crystal & symmetry & method & remark & result \\
\hline
rhombohedral Ti2CoAl3 & R-3m, No. 166 & TM & - & unit cell volume (hexagonal axes, 18 atoms) 260.3 Å³ \\
monoclinic BaAsH & P21/m, No. 11 & PBEsol & - & cell volume V 150.3 Å³; number of formula units Z 2 \\
Ta2NbRu & Fm-3m & r2SCAN & - & unit cell volume (16 atoms) 265.1 Å³; volume per atom 16.57 Å³ \\
AgAl3 & Pmmm & r2SCAN & - & unit cell volume 65.33 Å³; number of atoms in the cell 4; volume per atom 16.33 Å³ \\
rhombohedral GeSb3Se6 & R3, No. 146 & optB86b-vdW & - & unit cell volume (hexagonal axes) 867.0 Å³; number of atoms in the cell 30 \\
Magnéli phase V5O9 & - & r2SCAN+D4 & - & volume of the conventional unit cell 277.2 Å³; number of formula units Z 2 \\
orthorhombic TiV3 & Cmcm, No. 63 & r2SCAN & - & unit cell volume (Z = 4) 227.7 Å³ \\
GeSi3C & Cm & PBEsol & - & volume of the unit cell (Z = 4) 322.8 Å³ \\
monoclinic Y6Zn3Si2Ge & C2/m, No. 12 & PBEsol & - & unit cell volume (24 atoms) 509.7 Å³ \\
double perovskite Cs2NaErBr6 & - & r2SCAN+rVV10 & - & conventional cell volume 1390 Å³; number of formula units Z 4 \\
monoclinic HfTiMo2Si8 & P2, No. 3 & PBEsol & - & volume of the unit cell 168.0 Å³; number of formula units Z 1 \\
cubic AgAlGe & F-43m, No. 216 & PBEsol & - & unit cell volume (Z = 4) 228.7 Å³; volume per atom 19.06 Å³ \\
monoclinic SrCa4Co5 & P21/m, No. 11 & PBE & - & unit-cell volume 463.6 Å³; number of formula units Z 2 \\
monoclinic CsC2N5 & C2/c, No. 15 & r2SCAN & - & volume of the unit cell 554.9 Å³; number of formula units Z 4 \\
MgZnO2 & P4/nmm & PBEsol & - & unit cell volume 76.36 Å³; number of formula units Z 2 \\
tetragonal K2Li2STe & P4mm, No. 99 & PET-OMAD-S (machine-learned potential) & - & unit-cell volume (6 atoms) 149.5 Å³; volume per atom 24.92 Å³ \\
triclinic CdPbHg2Zn2S6 & P1, No. 1 & r2SCAN & - & unit cell volume (Z = 1) 263.5 Å³ \\
cubic Cs2AuBr & Fm-3m, No. 225 & HSEsol & - & volume of the unit cell 614.4 Å³; number of atoms in the cell 16 \\
orthorhombic TiCu3P2 & Pmc21, No. 26 & r2SCAN+rVV10 & - & volume of the unit cell 154.8 Å³; number of formula units Z 2 \\
cubic Pb2SSe & Fd-3m, No. 227 & MACE-MPA-0 (machine-learned potential) & - & unit cell volume 1838 Å³; number of atoms in the cell 64 \\
monoclinic MnAu4 & C2/m, No. 12 & MACE-MPA-0 (machine-learned potential) & not the ground state & unit cell volume (10 atoms) 175.4 Å³ \\
cubic HfRu5 & F-43m, No. 216 & SevenNet-0 (machine-learned potential) & - & cell volume V (24 atoms) 369.0 Å³ \\
Hf2Zr3Se4Te6 & Cm & r2SCAN+D3(BJ) & - & unit cell volume 868.3 Å³; number of atoms in the cell 30; volume per atom 28.94 Å³ \\
monoclinic GaSe & C2/m, No. 12 & r2SCAN+D3(BJ) & - & cell volume (Z = 12) 593.0 Å³; volume per atom 24.71 Å³ \\
cubic CaRhPdSn & F-43m, No. 216 & r2SCAN & - & cell volume V (Z = 4) 291.7 Å³ \\
tetragonal KNi2Te2 & I4/mmm, No. 139 & vdW-DF-cx & - & unit cell volume 231.3 Å³; number of formula units Z 2 \\
tetragonal Rb2CdGeTe4 & I-42m, No. 121 & HSE06 & - & volume of the conventional unit cell 588.0 Å³; number of atoms in the cell 16 \\
monoclinic TaIr3PtAu & C2/m, No. 12 & r2SCAN & - & cell volume V (Z = 8) 736.8 Å³ \\
antifluorite K2PtCl6 & - & HSEsol & - & unit cell volume (36 atoms) 923.4 Å³ \\
RbCsO6 & Cmmm & MACE-MPA-0 (machine-learned potential) & doubtful: it relaxed to a cell whose proportions differ from the given one's by over 8% & unit cell volume 338.6 Å³; number of atoms in the cell 16 \\
tetragonal MgZnTe2 & P-4m2, No. 115 & PET-OMat-S (machine-learned potential) & - & volume of the unit cell 128.2 Å³; number of formula units Z 1; volume per atom 32.04 Å³ \\
rutile-type FeO2 & - & r2SCAN+U & - & unit cell volume 60.60 Å³; number of atoms in the cell 6; volume per atom 10.10 Å³ \\